First-principles data

Within r2SCAN + SOC, electrons in Mg(ClO3)2·2H2O (P21/c) is found to have a Seebeck coefficient at 600 K (doping 1e+18 per cm³) of -770 μV/K, a Seebeck coefficient at 600 K (doping 1e+19 per cm³) of -572 μV/K, a Seebeck coefficient at 600 K (doping 1e+20 per cm³) of -375 μV/K and a Seebeck coefficient at 600 K (doping 1e+21 per cm³) of -189 μV/K.
Mobile electrons in half-Heusler MgCuBi (F-43m, no. 216) was studied in HSE06 + SOC, where its Seebeck coefficient at 600 K (doping 1e+18 per cm³) equals -5 μV/K, its Seebeck coefficient at 600 K (doping 1e+19 per cm³) equals -5 μV/K, its Seebeck coefficient at 600 K (doping 1e+20 per cm³) equals -6 μV/K and its Seebeck coefficient at 600 K (doping 1e+21 per cm³) equals -9 μV/K.
Mobile electrons in ZnIn2SeS3 (P2/m, no. 10) was studied in HSE06 + SOC, where its Seebeck coefficient at 600 K (doping 1e+18 per cm³) equals -379 μV/K, its Seebeck coefficient at 600 K (doping 1e+19 per cm³) equals -197 μV/K and its Seebeck coefficient at 600 K (doping 1e+20 per cm³) equals -106 μV/K.
Mobile electrons in CuScTe2 (R3m, no. 160) was studied in r2SCAN + SOC (remark: The undoped crystal's own electrons and holes change the coefficient by 10 μV/K or more up to 10²⁰ per cm³ at 300 K, up to 10²⁰ at 600 K and up to 10²¹ at 900 K, and the second set's often at heavier doping and lower temperature too. Those values hang on the overlap, and on giving electrons and holes the same relaxation time. r2SCAN can close a real gap. HSE06 gives these bands a gap of 0.40 eV), where its Seebeck coefficient at 600 K (doping 1e+18 per cm³) equals -10 μV/K, its Seebeck coefficient at 600 K (doping 1e+19 per cm³) equals -23 μV/K, its Seebeck coefficient at 600 K (doping 1e+20 per cm³) equals -124 μV/K and its Seebeck coefficient at 600 K (doping 1e+21 per cm³) equals -111 μV/K.
Electrons in Na3Sn2ClF6 (R-3c) was studied in r2SCAN + SOC, where its Seebeck coefficient at 600 K (doping 1e+18 per cm³) equals -659 μV/K, its Seebeck coefficient at 600 K (doping 1e+19 per cm³) equals -461 μV/K, its Seebeck coefficient at 600 K (doping 1e+20 per cm³) equals -263 μV/K and its Seebeck coefficient at 600 K (doping 1e+21 per cm³) equals -90 μV/K.
Within HSE06 + SOC, mobile electrons in pyrochlore lanthanum stannate is found to have a Seebeck coefficient at 600 K (doping 1e+18 per cm³) of -447 μV/K, a Seebeck coefficient at 600 K (doping 1e+19 per cm³) of -254 μV/K and a Seebeck coefficient at 600 K (doping 1e+20 per cm³) of -93 μV/K.
Mobile electrons in Mg7Si8O22(O2) (C2/m, no. 12) was studied in HSE06 + SOC, where its Seebeck coefficient at 600 K (doping 1e+18 per cm³) equals -686 μV/K, its Seebeck coefficient at 600 K (doping 1e+19 per cm³) equals -487 μV/K, its Seebeck coefficient at 600 K (doping 1e+20 per cm³) equals -287 μV/K and its Seebeck coefficient at 600 K (doping 1e+21 per cm³) equals -72 μV/K.
Within HSE06 + SOC, holes in MgCdS2 (P3m1) is found to have a Seebeck coefficient at 600 K (doping 1e+18 per cm³) of 687 μV/K, a Seebeck coefficient at 600 K (doping 1e+19 per cm³) of 489 μV/K, a Seebeck coefficient at 600 K (doping 1e+20 per cm³) of 294 μV/K and a Seebeck coefficient at 600 K (doping 1e+21 per cm³) of 120 μV/K.
Holes in YBiO3 (C2/m) was studied in HSE06 + SOC, where its Seebeck coefficient at 600 K (doping 1e+18 per cm³) equals 718 μV/K, its Seebeck coefficient at 600 K (doping 1e+19 per cm³) equals 520 μV/K, its Seebeck coefficient at 600 K (doping 1e+20 per cm³) equals 322 μV/K and its Seebeck coefficient at 600 K (doping 1e+21 per cm³) equals 129 μV/K.
Within r2SCAN + SOC, hole-type charge carriers in Ba2Ca2Bi2Se (I4/mmm, no. 139) (remark: The undoped crystal's own electrons and holes change the coefficient by 10 μV/K or more up to 10¹⁸ per cm³ at 600 K and up to 10¹⁹ at 900 K, and the second set's often at heavier doping and lower temperature too. Those values hang on the gap, and on giving electrons and holes the same relaxation time. r2SCAN usually makes a gap too narrow. HSE06 gives these bands a gap of 0.45 eV) is found to have a Seebeck coefficient at 600 K (doping 1e+18 per cm³) of 214 μV/K, a Seebeck coefficient at 600 K (doping 1e+19 per cm³) of 303 μV/K, a Seebeck coefficient at 600 K (doping 1e+20 per cm³) of 136 μV/K and a Seebeck coefficient at 600 K (doping 1e+21 per cm³) of 30 μV/K.
Within r2SCAN + SOC, hole-type charge carriers in AgGaSeS (I212121, no. 24) (remark: The undoped crystal's own electrons and holes change the coefficient by 10 μV/K or more up to 10¹⁸ per cm³ at 900 K, and the second set's often at heavier doping and lower temperature too. Those values hang on the gap, and on giving electrons and holes the same relaxation time. r2SCAN usually makes a gap too narrow. HSE06 gives these bands a gap of 1.83 eV) is found to have a Seebeck coefficient at 600 K (doping 1e+18 per cm³) of 712 μV/K, a Seebeck coefficient at 600 K (doping 1e+19 per cm³) of 514 μV/K, a Seebeck coefficient at 600 K (doping 1e+20 per cm³) of 324 μV/K and a Seebeck coefficient at 600 K (doping 1e+21 per cm³) of 158 μV/K.
Within HSE06 + SOC, hole-type charge carriers in zirconium nitride iodide (R-3m, no. 166) is found to have a Seebeck coefficient at 600 K (doping 1e+18 per cm³) of 526 μV/K, a Seebeck coefficient at 600 K (doping 1e+19 per cm³) of 329 μV/K, a Seebeck coefficient at 600 K (doping 1e+20 per cm³) of 150 μV/K and a Seebeck coefficient at 600 K (doping 1e+21 per cm³) of 43 μV/K.
Within r2SCAN + SOC, mobile electrons in ordered Cd0.5Zn0.5S (I-42d, no. 122) is found to have a Seebeck coefficient at 600 K (doping 1e+18 per cm³) of -364 μV/K, a Seebeck coefficient at 600 K (doping 1e+19 per cm³) of -179 μV/K and a Seebeck coefficient at 600 K (doping 1e+20 per cm³) of -57 μV/K.
Within HSE06 + SOC, mobile electrons in SrNb8O14 (Pbam, no. 55) is found to have a Seebeck coefficient at 600 K (doping 1e+18 per cm³) of -619 μV/K, a Seebeck coefficient at 600 K (doping 1e+19 per cm³) of -423 μV/K, a Seebeck coefficient at 600 K (doping 1e+20 per cm³) of -230 μV/K and a Seebeck coefficient at 600 K (doping 1e+21 per cm³) of -72 μV/K.
Within HSE06 + SOC, hole-type charge carriers in Li5AlS4 (P21/m, no. 11) is found to have a Seebeck coefficient at 600 K (doping 1e+18 per cm³) of 639 μV/K, a Seebeck coefficient at 600 K (doping 1e+19 per cm³) of 441 μV/K, a Seebeck coefficient at 600 K (doping 1e+20 per cm³) of 248 μV/K and a Seebeck coefficient at 600 K (doping 1e+21 per cm³) of 102 μV/K.
Mobile electrons in BiAs3S6 (P21/m, no. 11) was studied in HSE06 + SOC, where its Seebeck coefficient at 600 K (doping 1e+18 per cm³) equals -566 μV/K, its Seebeck coefficient at 600 K (doping 1e+19 per cm³) equals -368 μV/K, its Seebeck coefficient at 600 K (doping 1e+20 per cm³) equals -175 μV/K and its Seebeck coefficient at 600 K (doping 1e+21 per cm³) equals -57 μV/K.